{"formula": "ErCdGa", "sg": "No. 189", "xc": "r2SCAN", "interband ε2 at 3 eV": 18, "interband ε2 at 5 eV": 6.6}
{"formula": "CaGa₂Al₄", "sg": "No. 136", "xc": "r2SCAN", "interband ε2 at 3 eV": 16, "interband ε2 at 5 eV": 4.5}
{"formula": "CaPtGeSi", "sg": "No. 63", "xc": "r2SCAN", "interband ε2 at 3 eV": 12, "interband ε2 at 5 eV": 6.9}
{"formula": "TeSe", "sg": "I4/mmm", "xc": "r2SCAN+rVV10", "interband ε2 at 0.5 eV": 56, "interband ε2 at 0.75 eV": 31, "interband ε2 at 1 eV": 30, "interband ε2 at 1.25 eV": 43, "interband ε2 at 1.5 eV": 38, "interband ε2 at 2 eV": 14}
{"formula": "La₂PdZn₄Al₃", "sg": "No. 115", "xc": "r2SCAN", "interband ε2 at 3 eV": 11, "interband ε2 at 5 eV": 7.9}
{"formula": "Zr₂GaP", "sg": "No. 63", "xc": "r2SCAN", "interband ε2 at 3 eV": 12, "interband ε2 at 5 eV": 11}
{"formula": "Pd6Cu2Au", "sg": "Fmmm", "xc": "r2SCAN", "interband ε2 at 0.5 eV": 59, "interband ε2 at 0.75 eV": 50, "interband ε2 at 1 eV": 40, "interband ε2 at 1.25 eV": 31, "interband ε2 at 1.5 eV": 24, "interband ε2 at 2 eV": 17}
{"formula": "Ba₂La₃S₆", "sg": "No. 12", "xc": "r2SCAN+rVV10", "interband ε2 at 0.5 eV": 0.96, "interband ε2 at 0.75 eV": 0.27, "interband ε2 at 1 eV": 0.20, "interband ε2 at 1.25 eV": 0.47, "interband ε2 at 1.5 eV": 0.42, "interband ε2 at 2 eV": 0.96}
{"formula": "BaPdGa₃", "sg": "No. 107", "xc": "r2SCAN", "interband ε2 at 3 eV": 6.7, "interband ε2 at 5 eV": 5.5}
{"formula": "Sc₄Mg₃Au", "sg": "No. 123", "xc": "r2SCAN", "interband ε2 at 0.5 eV": 42, "interband ε2 at 0.75 eV": 31, "interband ε2 at 1 eV": 20, "interband ε2 at 1.25 eV": 18, "interband ε2 at 1.5 eV": 19, "interband ε2 at 2 eV": 16}
{"formula": "Sr₃Pd₂₀Si₆", "sg": "No. 225", "xc": "r2SCAN", "interband ε2 at 0.5 eV": 31, "interband ε2 at 0.75 eV": 31, "interband ε2 at 1 eV": 31, "interband ε2 at 1.25 eV": 31, "interband ε2 at 1.5 eV": 25, "interband ε2 at 2 eV": 15}
{"formula": "FeB", "sg": "Cmcm", "xc": "r2SCAN", "interband ε2 at 3 eV": 14, "interband ε2 at 5 eV": 8.8}